K2Er2PaS6 [C2/m] by r2SCAN+rVV10 shifted to the HSE06 gap (remark: 4f levels left out) → calculated absorption threshold measured from the band-gap energy 0.04 eV, energy at which direct absorption first reaches 10 per micrometre 4.73 eV, direct optical absorption coefficient α at λ = 589 nm 4.3 per μm, photovoltaic efficiency limit of a 0.5 μm film from direct optical transitions 18.5 %
Ca5Ag2Ga [I4/mcm], (110) surface, ending in Ag over 2 Ca by r2SCAN → work function φ 3.07 eV
LaIrAsF [P4/nmm, #129] by r2SCAN → n(La 5d) per atom summed over filled states 1.6, La 5d-band center vs. EF (occupied states) -3.66 eV, n(La 4f) per atom summed over filled states 0.2, La 4f-band center vs. EF (occupied states) -2.60 eV, n(Ir 5d) per atom summed over filled states 7.8, Ir 5d-band center vs. EF (occupied states) -3.60 eV
Gd2MnCo2 [Immm] by LDA+U → magnetic moment per atom 2.32 μ_B/atom